DFT results

Within r2SCAN, MoPd6Sn (space group P4/mmm) is found to have an electronic DOS at the Fermi energy of 0.55 per eV per atom. Ta2PtSe2S4 (space group C2/m) was studied in r²SCAN+rVV10, where its ratio of absorption cross-section to particle volume for a small sphere suspended in water at wavelengths of 400 to 700 nm equals 6.8 μm²/μm³ and its ratio of absorption cross-section to particle volume for a small sphere suspended in water at wavelengths of 700 to 1350 nm equals 5.5 μm²/μm³. Within r2SCAN, a neutral Sb vacancy defect (site 5 of 7) in InGa3Al3Sb7 (space group P1, No. 1) (28-atom cell) (remark: doubtful) is found to have a net spin magnetization integrated over the cell of 0.444 μ_B and a largest single-site spin moment (m_max) of 0.069 μ_B. holmium(III) sulfide (Ho2S3) (space group P21/m, No. 11) was studied in r2SCAN, where its highest longitudinal-optic (LO) polar mode frequency equals 354 cm-1. Within PBEsol, DyWO4 (space group Cmmm) is found to have a near-EF spin polarization of -99.55 % and a largest single-site spin moment (m_max) of 4.720 μ_B. Within r2SCAN, YNiAu (space group C2/m, No. 12) is found to have a rigidity modulus of 32.9 GPa, an elastic modulus (E) of 89.9 GPa, a Poisson ratio of 0.37, a density of 10.2 g/cm3, a bulk modulus of 110 GPa and a universal anisotropy factor AU of 0.48. Fe3CoPdMn (space group P3m1, No. 156) was studied in PBEsol, where its B0 equals 147 GPa. Within r2SCAN, Ca2ScRh4Sb3 (space group P-4m2) (remark: metallic, and in good metals electrons carry most of the heat) is found to have a Pugh ratio (K/G) of 3.42, a longitudinal sound velocity of 4.60 km/s, a transverse speed of sound of 2.11 km/s, an average elastic wave velocity vm of 2.38 km/s, a Debye temperature θD of 257 K and a κ_min of 0.65 W/m·K. Within LDA, BiAsSe3 (space group R3m) is found to have a hole effective mass (harmonic mean over directions) of 0.288 m_e. Valence-band holes in C8H8BF2LiN2O4 (space group P21/m, No. 11) was studied in r²SCAN + SOC (remark: The holes are so heavy that they may hop rather than move in bands, which the calculation assumes), where its S (600 K, doping 1e+18 cm⁻³) equals 775 uV/K, its S (600 K, doping 1e+19 cm⁻³) equals 577 uV/K, its S (600 K, doping 1e+20 cm⁻³) equals 378 uV/K and its S (600 K, doping 1e+21 cm⁻³) equals 170 uV/K. Within r2SCAN, a self-trapped hole in Ca3Ga2P4 (space group C2/c) (remark: no self-trapped carrier was found) is found to have a polaron binding energy of 0.00 eV. Within r2SCAN, Gd3YV4O16 (space group C222, No. 21) is found to have an average net Bader charge per Gd atom of 2.25 e, an average net Bader charge per Y atom of 2.32 e, an average net Bader charge per V atom of 2.27 e and an average net Bader charge per O atom of -1.13 e. Within r2SCAN, Ti2VC2 (space group Cmcm, No. 63) is found to have a ħω_p of 2.68 eV, a vF,rms of 2.46 ×10⁵ m/s, a ρ0λ product of 18.2 ×10⁻¹⁶ Ω m², a lowest plasma frequency ωp of 2.56 eV, a Drude plasma energy (maximum over directions) of 2.88 eV and a resistivity–mean free path product along the best axis of 15.5 ×10⁻¹⁶ Ω m². Within r2SCAN, Ti4NiGe3 (space group I4/mcm, No. 140) is found to have a Ti 3d PDOS at EF (states/eV/Ti atom) of 1.06, a Ni 3d PDOS at EF (states/eV/Ni atom) of 0.38, a Ge 4s PDOS at EF (states/eV/Ge atom) of 0.010 and a Ge 4p PDOS at EF (states/eV/Ge atom) of 0.11. Within r²SCAN+rVV10 with HSE06 band edges, the NbC(100)/1L-WS2 contact (remark: this method failed a lab check: a barrier's change between two contacts, against spectra) is found to have an n-type SBH of 0.217 eV and a p-type SBH of 1.85 eV. The (101) surface of L10 TiGa (space group P4/mmm) (ending in TiGa over TiGa) was studied in r2SCAN, where its vacuum work function equals 4.36 eV.